elpasolite cesium sodium yttrium fluoride by DFT-PBE → cell volume (40 atoms) 774.6 Å³
Mg3Zn5Te8 (Cm) by PET-MAD-S 1.6 (machine-learned potential) → cell volume 972.8 Å³, number of formula units Z 2
SiGe3O8 (P3m1) by SevenNet-l3i5 (machine-learned potential) → cell volume 242.0 Å³, number of formula units Z 1
calcium zirconium oxide (CaZrO3) (Imma) by rigid-ion Morse (force field) → cell volume 263.9 Å³, number of formula units Z 4
Ti9Cd3CN2 (P-3m1) by SevenNet-0 (machine-learned potential) → cell volume (15 atoms) 222.3 Å³
Ba2HfTaO6 (Fm-3m) by mBEEF → cell volume (40 atoms) 561.2 Å³
Hf3V3Al6C10 (P-3m1) by DFT-PBEsol → cell volume (Z = 1) 237.7 Å³, volume per atom 10.80 Å³
NiPdSi (P-62m) by DFT-r2SCAN → cell volume 111.9 Å³, number of atoms in the cell 9, volume per atom 12.43 Å³
ThCu2Sb2 (P-3m1) by DFT-r2SCAN → cell volume (Z = 1) 117.9 Å³
AgBi2 (I4/mmm) by DFT-PBEsol → cell volume 155.1 Å³, number of atoms in the cell 6, volume per atom 25.84 Å³
GaAlNP (P3m1) by SevenNet-l3i5 (machine-learned potential) → cell volume (Z = 2) 123.9 Å³, volume per atom 15.48 Å³
PdSb2O6 (P321) by DFT-r2SCAN → cell volume 312.4 Å³, number of atoms in the cell 27